## Rb2UO4 in I4/mmm
r2SCAN+U results
magnetic moment per atom: 0.0 Bohr magnetons per atom

## Rb3LuGe3O9 in P1
r2SCAN results
magnetic moment per atom: 0.0 Bohr magnetons per atom

## Ba2MnCd3Sb4 in P3m1
r2SCAN+rVV10 results
magnetic moment per atom: 0.0 Bohr magnetons per atom

## LiMgPtAl in F-43m
r2SCAN results
magnetic moment per atom: 0.0 Bohr magnetons per atom

## LiNi2O4 in Imma
r2SCAN+U results
magnetic moment per atom: 0.4 Bohr magnetons per atom

## rocksalt YbO
r2SCAN+rVV10 results
magnetic moment per atom: 0.0 Bohr magnetons per atom

## Ag2GeS3 in Cmc21
r2SCANh results
magnetic moment per atom: 0.0 Bohr magnetons per atom

## ScSeBr in Pmmn
r2SCAN+rVV10 results
magnetic moment per atom: 0.0 Bohr magnetons per atom

## matlockite PbClF
PBEsol results
magnetic moment per atom: 0.0 Bohr magnetons per atom

## TlCuS in P4/nmm
r2SCAN+rVV10 results
magnetic moment per atom: 0.0 Bohr magnetons per atom

## Rb2CoPdF6 in C2/m
r2SCAN+U results
magnetic moment per atom: 0.0 Bohr magnetons per atom

## TiFeTe4 in P2/m, -3% biaxial strain in the (100) plane, other dimensions held
rVV10 results
magnetic moment per atom: 0.0 Bohr magnetons per atom

## ZrBr in Pnma
PBE results
magnetic moment per atom: 0.0 Bohr magnetons per atom

## ThCuSi in P-6m2
r2SCAN results
magnetic moment per atom: 0.2 Bohr magnetons per atom

## RbLiSe in P4/nmm
PBE results
magnetic moment per atom: 0.0 Bohr magnetons per atom

## Ti3Mo2Ga3H in P63/mcm
r2SCAN results
remark: the magnetic order is undecided
magnetic moment per atom: 0.1 Bohr magnetons per atom

## CuInAs2S6 in P31c
r2SCAN+rVV10 results
magnetic moment per atom: 0.0 Bohr magnetons per atom

## NaAlBr4 in P212121
r2SCAN+rVV10 results
magnetic moment per atom: 0.0 Bohr magnetons per atom

## Pb2InTaO6 in Fm-3m
HSE06 results
magnetic moment per atom: 0.0 Bohr magnetons per atom

## ZrCl in R-3m
r2SCAN+rVV10 results
magnetic moment per atom: 0.0 Bohr magnetons per atom

## LiCuS in Cmcm
r2SCAN+D4 results
magnetic moment per atom: 0.0 Bohr magnetons per atom

## NaSbO3 in P2/m
r2SCAN results
magnetic moment per atom: 0.0 Bohr magnetons per atom

## MgIn2SnP4 in Pmn21
r2SCAN+rVV10 results
magnetic moment per atom: 0.0 Bohr magnetons per atom

## MnInCrS4 in Imma
r2SCAN results
magnetic moment per atom: 0.0 Bohr magnetons per atom